Simulation summary

Crystal; Functional; Remark; Result
KNbO3/Sr0.5Pb0.5TiO3 on SrTiO3(001); a dielectric-dependent hybrid+SOC; -; "VBO (first layer relative to the second layer) -1.132 eV; calculated energy gap of the first layer 2.983 eV; calculated energy gap of the second layer 2.535 eV"
SrHfO3/SrSn0.75Hf0.25O3 interface on a (001) PrScO3 substrate; a dielectric-dependent hybrid+SOC; -; "VBO (first layer relative to the second layer) 0.151 eV; calculated energy gap of the first layer 6.371 eV; calculated energy gap of the second layer 5.359 eV"
KNbO3/Ca0.5Sr0.5HfO3 interface on a (001) CaZrO3 substrate; a dielectric-dependent hybrid+SOC; -; "VBO (first layer relative to the second layer) 0.510 eV; calculated energy gap of the first layer 2.87 eV; calculated energy gap of the second layer 6.48 eV"
Ga0.75In0.25N/Ga0.3125Al0.6875N interface on a (0001) GaN substrate; HSE06+SOC; this method failed a lab check: barrier for holes; VBO (first layer relative to the second layer) 0.671 eV
β-AlGaO3/β-Ga2O3 interface on a (010) β-AlGaO3 substrate; a dielectric-dependent hybrid+SOC; this method failed a lab check: barrier for holes; VBO (first layer relative to the second layer) -0.018 eV
GaN/Ga0.625In0.375N interface on a (10−10) In0.25Ga0.75N substrate; HSE06+SOC; this method failed a lab check: barrier for holes; VBO (first layer relative to the second layer) -0.122 eV
In0.125Al0.875P0.4375Sb0.5625/Zn0.8125Mg0.1875S0.3125Se0.0625Te0.625 interface on a (110) InP substrate; HSE06+SOC; -; "VBO (first layer relative to the second layer) 0.559 eV; calculated energy gap of the first layer 1.397 eV; calculated energy gap of the second layer 2.041 eV"
Ge/Al0.75Ga0.25As on GaAs(110); HSE06+SOC; -; "VBO (first layer relative to the second layer) 1.093 eV; calculated energy gap of the first layer 0.711 eV; calculated energy gap of the second layer 1.954 eV"